monoclinic BiSb₃SeSTe₄ in Cm, monoclinic
functional: SevenNet-l3i5+D3(BJ) (machine-learned potential)
conventional cell volume (Z = 2): 590.9 Å³

tetragonal InPt₂Lu₂ in P4/mbm, tetragonal
functional: r2SCAN
conventional cell volume (Z = 2): 208.4 Å³

vacancy-ordered double perovskite rubidium hexachlorozirconate
functional: PBEsol
conventional cell volume: 1035 Å³
number of atoms in the cell: 36

La4Ag2PbGa in R-3m
functional: BEEF-vdW
conventional cell volume (hexagonal axes): 709.8 Å³
number of formula units Z: 3
volume per atom: 29.57 Å³

orthorhombic Ga₄N₂AsSb in Pmm2, orthorhombic
functional: HSE06
volume of the unit cell: 147.5 Å³
number of atoms in the cell: 8

BAs in R3m
functional: HSE06+D3
unit cell volume (hexagonal axes, 30 atoms): 394.8 Å³

rhombohedral InAlSbBi in R3m, rhombohedral
functional: PBE
cell volume (hexagonal axes): 415.6 Å³
number of atoms in the cell: 12

orthorhombic NaHI₂ in Pnma, orthorhombic
functional: r2SCAN+rVV10
unit-cell volume: 493.1 Å³
number of atoms in the cell: 16
volume per atom: 30.82 Å³

rhombohedral ScCsTe₂ in R3̄m, rhombohedral
functional: r2SCAN+rVV10
volume of the conventional unit cell (hexagonal axes): 425.3 Å³
number of formula units Z: 3

rhombohedral ZnCuNiSr in R3m, rhombohedral
functional: SCAN
volume of the unit cell (hexagonal axes, 12 atoms): 234.9 Å³
volume per atom: 19.58 Å³

CoF2 in P42/mnm
functional: revTPSS
cell volume: 70.62 Å³
number of atoms in the cell: 6
volume per atom: 11.77 Å³

chalcopyrite zinc tin arsenide
functional: PBEsol
cell volume V (16 atoms): 400.3 Å³

trigonal Sr₂KNF₂ in P3̄m1, trigonal
functional: r2SCAN
conventional cell volume: 113.0 Å³
number of atoms in the cell: 6

cubic ZnNiRuZr in F4̄3m, cubic
functional: LDA
unit cell volume: 224.2 Å³
number of atoms in the cell: 16

tetragonal Hf₅N₄ in I4/m, tetragonal
functional: r2SCAN
cell volume (Z = 2): 231.3 Å³

monoclinic VNiO₄ in C2/c, monoclinic
functional: PET-OMat-S (machine-learned potential)
volume of the unit cell: 287.1 Å³
number of formula units Z: 4

zinc-blende copper(I) chloride
functional: GFN1-xTB (tight binding)
volume of the unit cell (8 atoms): 167.1 Å³
volume per atom: 20.89 Å³

monoclinic PtZr₂Ge in P2₁/m, monoclinic
functional: r2SCAN+SOC
conventional cell volume: 155.1 Å³
number of formula units Z: 2

rhombohedral Bi₂PbSe₄ in R3̄m, rhombohedral
functional: rev-vdW-DF2
volume of the unit cell (hexagonal axes, 21 atoms): 611.1 Å³

rhombohedral CuScO₂ (copper scandium oxide) in R3̄m, rhombohedral
functional: PET-OMAD-S (machine-learned potential)
volume of the conventional unit cell (hexagonal axes, 12 atoms): 126.6 Å³

monoclinic PdHf₃Si₃ in C2/m, monoclinic
functional: MACE-MPA-0 (machine-learned potential)
volume of the conventional unit cell: 471.7 Å³
number of formula units Z: 4
volume per atom: 16.85 Å³

Li2MgCuF6 in P4/mmm
functional: rev-vdW-DF2
unit cell volume (Z = 1): 120.3 Å³

tetragonal Al₂ZnLaSi in I4mm, tetragonal
functional: PET-OMAD-S (machine-learned potential)
volume of the unit cell (Z = 2): 187.3 Å³

trigonal IrMgBiO₆ in P3̄1c, trigonal
functional: r2SCAN
unit cell volume (18 atoms): 215.6 Å³

CaLa2Sb2 in P4/mbm
functional: r2SCAN+rVV10
cell volume (Z = 2): 322.0 Å³

orthorhombic Pb₅Sn₂Si in Pmm2, orthorhombic
functional: PBEsol
unit cell volume: 292.2 Å³
number of formula units Z: 1

B2 CoGa in Pm-3m
functional: r2SCAN
cell volume V: 23.00 Å³
number of atoms in the cell: 2
volume per atom: 11.50 Å³

hexagonal ZnTe (zinc telluride) in P6₃mc, hexagonal
functional: PET-MAD-S 1.6 (machine-learned potential)
volume of the conventional unit cell: 228.2 Å³
number of formula units Z: 4

B-tantala
functional: PET-OMAD-S (machine-learned potential)
volume of the conventional unit cell: 335.0 Å³
number of atoms in the cell: 28
volume per atom: 11.97 Å³

orthorhombic Cd₂CaS₃ in Cmmm, orthorhombic
functional: PBEsol
volume of the conventional unit cell (Z = 2): 283.0 Å³

cubic barium zirconate in Pm3̄m, cubic
functional: PBE
unit-cell volume: 75.55 Å³
number of atoms in the cell: 5

monoclinic ordered GeTe₀.₅SSe₀.₅ in Cm, monoclinic
functional: LDA
conventional cell volume (12 atoms): 326.8 Å³
volume per atom: 27.23 Å³